Crystal & Symmetry & Case & Theory & Result & observed \\
\hline
Ba2Sb2As & Immm & - & r²SCAN+rVV10 & reflectance (450 nm) 48 %; reflectance (550 nm) 52 %; reflectance (633 nm) 52 %; reflectance (650 nm) 51 % & - \\
C8H6CdClN3O3S & P21 & - & r²SCAN+rVV10 & elastic constant (C44) 1.8 GPa; elastic constant (C55) 30.9 GPa; elastic constant (C66) 8.7 GPa; elastic constant (C15) 13.1 GPa; elastic constant (C25) 4.1 GPa; elastic constant (C35) 18.6 GPa & - \\
BaLaPd2Ga2 intermetallic & P-3m1 & - & DFT (r2SCAN) & mean Bader basin volume (Ba) 28.8 Å³; mean Bader basin volume (La) 22.0 Å³; mean Bader basin volume (Pd) 27.4 Å³; mean Bader basin volume (Ga) 22.2 Å³ & - \\
Tl3Ca2HgF9 (thallium calcium mercury fluoride) & P-3m1 & - & DFT (r2SCAN) & energy above hull 54 meV/atom; cohesive energy 3.99 eV/atom; density 6.58 g/cm³; formation energy with spin-orbit coupling -2.693 eV/atom & - \\
Hf2VCr3 intermetallic & R-3m & - & DFT (r2SCAN) & unscreened plasma energy of free electrons 2.86 eV; lowest plasmon 9.21 eV; plasmonic quality −ε1/ε2 at 633 nm 0.13; sunlight absorbed by an opaque piece 38 %; daylight through a 10 nm film 16 %; mean interband ε2 from 800 to 2500 nm 50 & - \\
Th2N2Te & P42/nmc & - & HSE06 with spin-orbit coupling where it matters, averaged at 300 K, over all directions & mean hole mass in HSE06 0.89 mₑ & - \\
HfGe2O6 & C2/c & cobalt interstitial & r²SCAN, against HSE06's band edges & defect's donor level, below the conduction-band bottom 1.64 eV; defect's deepest level, from the nearer band edge 2.48 eV & - \\
magnesite (MgCO3) & R-3c & - & DFT (PBE) & formation energy -2.0 eV/atom & formation enthalpy -1095.8 kJ/mol (magnesite, 298.15 K) \\
MgCo5MnO12 (magnesium cobalt manganese oxide) & P1 & - & r²SCAN+U+rVV10 & magnetisation 0.12 T & - \\
Sr3OsO6 (strontium osmium oxide) & P-1 & - & DFT (r2SCAN) & resistivity times mean free path along worst axis 324 ×10⁻¹⁶ Ω m² & - \\
NaBaScBr6 & P-31c & - & r²SCAN+rVV10 & electron density of states mass 19 m_e; effective density of conduction states at 300 K 2e+21 per cm³; distance to the next conduction band 0.00 eV; hole mass 4.7 m_e; hole density of states mass 10 m_e; effective density of valence states at 300 K 8.3e+20 per cm³ & - \\
SrAg2AuBr8 & P2/m & - & hybrid DFT (HSE06) & computed gap of one spin 0.80 eV & - \\